First-principles data

We ran PBEsol + spin-orbit coupling on SrSn in Cmcm and found that its λ is 0.26, its Σλ_ν/λ for the three lowest phonon branches (ν = 1–3) is 35 %, its superconducting transition temperature is 0.00 K, its T_c (anisotropic) is 0.00 K, its electronic specific heat coefficient γ including electron-phonon enhancement is 2.7 mJ/(K² mol of formula units) and its density of states at the Fermi level for both spins is 0.45 per eV per atom.
We ran r²SCAN on Cu7Ag in Fm-3m and found that its λ is 0.14, its Σλ_ν/λ for the three lowest phonon branches (ν = 1–3) is 16 %, its superconducting transition temperature is 0.00 K, its T_c (anisotropic) is 0.00 K, its electronic specific heat coefficient γ including electron-phonon enhancement is 6.1 mJ/(K² mol of formula units) and its density of states at the Fermi level for both spins is 0.28 per eV per atom.